chalcopyrite BeSnP$_2$, $\mathrm{H_{i}}$ defect; DFT-HSE06; transition level above valence band (+1/-1): 1.20 eV; transition level below conduction band (+1/-1): 0.44 eV
ZnV2O6 (Pbcn), Nd on Zn's site; r2SCAN with HSE06 band edges (remark: 4f levels left out); transition level above valence band (+1/0): 2.87 eV; transition level below conduction band (+1/0): 0.64 eV
zinc-blende CdTe (F$\bar{4}$3m, No. 216), $\mathrm{Cu_{Cd}}$ defect; r2SCAN+rVV10 with HSE06 band edges (remark: further charges may be stable); transition level above valence band (0/-1): 0.52 eV; transition level below conduction band (0/-1): 1.05 eV [observed: CdTe (F-43m): defect level above the valence band = 0.146 eV (for Cu, acceptor on Cd site, 1s3/2 ground state), defect level above the valence band = 147 meV, or 0.147 eV (for Cu, substitutional acceptor, photoluminescence)]
orthorhombic TlCuThSe$_3$ (Cmcm, No. 63), $\mathrm{Tl_{Cu}}$ defect; DFT-HSE06 (remark: further charges may be stable); transition level above valence band (+2/0): 0.83 eV; transition level below conduction band (+2/0): 1.43 eV; transition level above valence band (0/-2): 1.94 eV; transition level below conduction band (0/-2): 0.32 eV
2H-barium nickelate (P63/mmc), Ni self-interstitial (Ni_{i}); r2SCAN with HSE06 band edges; transition level above valence band (+2/+1): 1.48 eV; transition level below conduction band (+2/+1): 1.77 eV; transition level above valence band (-1/-2): 2.67 eV; transition level below conduction band (-1/-2): 0.58 eV
amorphous Si$_3$N$_4$, holes trapped by the film itself, site-averaged; DFT-HSE06 (remark: this method failed its lab check in oxides; a learned potential made the glass); transition level above valence band (+2/+1): 0.23 eV; transition level below conduction band (+2/+1): 4.04 eV; transition level above valence band (+1/0): 0.37 eV; transition level below conduction band (+1/0): 3.84 eV; transition level above valence band (+2/0): 0.31 eV; transition level below conduction band (+2/0): 3.96 eV
Sc2W3O12 (Pbcn), V on Sc's site; DD-RSH-CAM (remark: further charges may be stable); transition level above valence band (+2/+1): 0.70 eV; transition level below conduction band (+2/+1): 7.55 eV; transition level above valence band (+1/0): 2.90 eV; transition level below conduction band (+1/0): 5.36 eV; transition level above valence band (0/-1): 6.56 eV; transition level below conduction band (0/-1): 1.69 eV
monoclinic YSc$_2$In$_3$Se$_6$ (C2/m, No. 12), $\mathrm{N_{Se}}$ defect, Wyckoff 8j, x = 0.24, y = 0.17, z = 0.21; DFT-HSE06; transition level above valence band (0/-1): 0.00 eV; transition level below conduction band (0/-1): 0.73 eV
K2Zn(H2P2O7)2·2H2O (P-1), Zn on K's site; DFT-HSE06; transition level above valence band (+1/0): 4.41 eV; transition level below conduction band (+1/0): 2.73 eV; transition level above valence band (0/-1): 4.79 eV; transition level below conduction band (0/-1): 2.35 eV
α-quartz SiO$_2$ (P3$_2$21, No. 154), $\mathrm{As_{Si}}$ defect; DD-RSH-CAM; transition level above valence band (+1/0): 6.81 eV; transition level below conduction band (+1/0): 4.13 eV; transition level above valence band (0/-1): 6.85 eV; transition level below conduction band (0/-1): 4.09 eV
monoclinic Zn$_3$O(SO$_4$)$_2$ (P2$_1$/m, No. 11), $\mathrm{V_{Zn}}$ defect, reduced coordinates (0.37, 0.25, 0.26), position 2e; DFT-HSE06; transition level above valence band (0/-1): 0.59 eV; transition level below conduction band (0/-1): 5.03 eV; transition level above valence band (-1/-2): 1.64 eV; transition level below conduction band (-1/-2): 3.98 eV
wurtzite GaN (P63mc), Si on Ga's site next to a vacancy of N; DFT-HSE06 (remark: Si_Ga–v_N(+4) may not be converged); transition level above valence band (+4/+2): 0.37 eV; transition level below conduction band (+4/+2): 2.83 eV
hexagonal Er$_3$CuSnS$_7$ (P6$_3$, No. 173), $\mathrm{V_{Er}}$ defect; r2SCAN with HSE06 band edges (remark: further charges may be stable; 4f levels left out); transition level above valence band (-2/-3): 1.33 eV; transition level below conduction band (-2/-3): 1.15 eV
hexagonal Y$_3$CuSiS$_7$ (P6$_3$, No. 173), $\mathrm{Si_{Cu}}$ defect; DFT-HSE06; transition level above valence band (+3/+2): 0.87 eV; transition level below conduction band (+3/+2): 1.88 eV; transition level above valence band (+2/+1): 1.53 eV; transition level below conduction band (+2/+1): 1.22 eV; transition level above valence band (+1/-1): 2.57 eV; transition level below conduction band (+1/-1): 0.18 eV
K2GeAs2 (Ibam), C on As's site; DFT-HSE06; transition level above valence band (0/-1): 0.94 eV; transition level below conduction band (0/-1): 0.63 eV
tetragonal In$_2$TeSe$_4$ (I4/m, No. 87), $\mathrm{F_{Se}}$ defect; r2SCAN+rVV10 with HSE06 band edges; transition level above valence band (+1/-1): 1.21 eV; transition level below conduction band (+1/-1): 0.84 eV
beta-Ga2O3 (C2/m), Ge on Ga's site next to Zr on Ga's site; DFT-HSE06 (remark: at or just beyond a band edge in HSE06); transition level above valence band (+2/0): 4.19 eV; transition level below conduction band (+2/0): -0.01 eV
C-type Y$_2$O$_3$, $\mathrm{Ca_{Y}}$ defect; PBE0 (remark: the host may rearrange around Ca_Y(+1)); transition level above valence band (+1/0): 0.75 eV
β-ThCl$_4$, $\mathrm{Nb_{Th}}$ defect; r2SCAN+rVV10 with HSE06 band edges (remark: further charges may be stable); transition level above valence band (+1/0): 2.10 eV; transition level below conduction band (+1/0): 3.22 eV; transition level above valence band (0/-1): 2.91 eV; transition level below conduction band (0/-1): 2.40 eV; transition level above valence band (-1/-2): 4.11 eV; transition level below conduction band (-1/-2): 1.21 eV
tetragonal ordered CdSn$_{0.5}$Si$_{0.5}$As$_2$ (I$\bar{4}$, No. 82), $\mathrm{C_{As}}$ defect; r2SCAN+rVV10 with HSE06 band edges; transition level above valence band (0/-1): 0.02 eV; transition level below conduction band (0/-1): 0.90 eV
monoclinic Ge$_2$P$_2$S$_6$ (Pc, No. 7), $\mathrm{H_{i}}$ defect; r2SCAN+rVV10 with HSE06 band edges; transition level above valence band (+1/-1): 1.45 eV; transition level below conduction band (+1/-1): 1.45 eV
tetragonal BaSe$_3$ (P$\bar{4}$2$_1$m, No. 113), $\mathrm{F_{Se}}$ defect, reduced coordinates (0.19, 0.69, 0.48), position 4e; r2SCAN+rVV10 with HSE06 band edges; transition level above valence band (0/-1): 0.72 eV; transition level below conduction band (0/-1): 1.19 eV
mullite-type Bi$_2$Al$_4$O$_9$, $\mathrm{Al_{i}}$ defect; DD-RSH-CAM (remark: further charges may be stable); transition level above valence band (+3/+2): 3.73 eV; transition level below conduction band (+3/+2): 1.49 eV; transition level above valence band (+2/+1): 3.79 eV; transition level below conduction band (+2/+1): 1.44 eV
spinel AgIn$_5$S$_8$, $\mathrm{V_{Ag}}$ defect; r2SCAN with HSE06 band edges; transition level above valence band (+3/-1): 0.42 eV; transition level below conduction band (+3/-1): 0.53 eV
triclinic CaGeO$_3$ (P$\bar{1}$, No. 2), $\mathrm{N_{O}}$ defect, 2i site at (0.2, 0.98, 0.38); r2SCAN with HSE06 band edges (remark: further charges may be stable); transition level above valence band (0/-1): 2.35 eV; transition level below conduction band (0/-1): 2.87 eV
Bi3SbTe6 (R-3m), F on Te's site, site 3a at 0 0 0; DFT-HSE06 (remark: further charges may be stable); transition level above valence band (+1/-1): 0.64 eV
rhombohedral CdIn$_4$As$_4$Se (R3m, No. 160), $\mathrm{Cd_{In}}$ defect, position 3a, x/a = 0, y/b = 0, z/c = 0.6; r2SCAN+rVV10 with HSE06 band edges; transition level above valence band (0/-1): 0.04 eV; transition level below conduction band (0/-1): 0.39 eV
monoclinic CaAgSbTe$_3$ (P2$_1$/m, No. 11), $\mathrm{Li_{Ca}}$ defect; r2SCAN+rVV10 with HSE06 band edges; transition level above valence band (0/-1): 0.00 eV; transition level below conduction band (0/-1): 1.21 eV
wurtzite AlN, $\mathrm{Hf_{Al}}$–$\mathrm{Ti_{Al}}$; DFT-r2SCAN; transition level above valence band (+2/+1): 2.48 eV; transition level above valence band (+1/0): 3.54 eV; transition level above valence band (0/-1): 4.39 eV
orthorhombic Cu$_2$ZnGeSe$_2$S$_2$ (Pmn2$_1$, No. 31), $\mathrm{Li_{Zn}}$ defect; r2SCAN with HSE06 band edges; transition level above valence band (0/-1): 0.06 eV; transition level below conduction band (0/-1): 1.40 eV
orthorhombic AuAlSe$_2$ (Ibam, No. 72), $\mathrm{Br_{Se}}$ defect; DFT-HSE06; transition level above valence band (+1/-1): 0.95 eV; transition level below conduction band (+1/-1): 1.09 eV
monoclinic Bi$_3$In$_5$S$_{12}$ (C2/m, No. 12), $\mathrm{S_{In}}$ defect, position 2a, x/a = 0, y/b = 0, z/c = 0; DFT-HSE06; transition level above valence band (+1/-1): 0.79 eV; transition level below conduction band (+1/-1): 1.31 eV